Simulation summary

HISS predicts that HgPb2I2Cl2 (space group No. 8) has a unit cell volume of 571.4 Å³ and a number of formula units Z of 2. DFT-LDA gives B2NAs (space group No. 156) a unit cell volume of 37.59 Å³ and a number of atoms in the cell of 4. rVV10 gives 4H-GaSe a unit cell volume (Z = 8) of 411.1 Å³. r2SCAN meta-GGA gives intermetallic VCo2Pt8 (space group No. 12) a unit cell volume (Z = 2) of 318.1 Å³. r2SCAN+SOC predicts that orthorhombic Ti3Sn has a unit cell volume of 284.8 Å³ and a number of formula units Z of 4. HSE06 hybrid DFT predicts that MgHgO2 (magnesium mercury oxide) (space group No. 166) has a unit cell volume (hexagonal axes) of 140.8 Å³, a number of formula units Z of 3 and a volume per atom of 11.73 Å³. r2SCAN+rVV10 predicts that Tl5Cu14Se10 (thallium copper selenide) (space group No. 12) has a unit cell volume (Z = 2) of 1130 Å³ and a volume per atom of 19.49 Å³. DFT-LDA predicts that ZnAl4As4S (space group R3m) has a unit cell volume (hexagonal axes, 30 atoms) of 649.1 Å³ and a volume per atom of 21.64 Å³.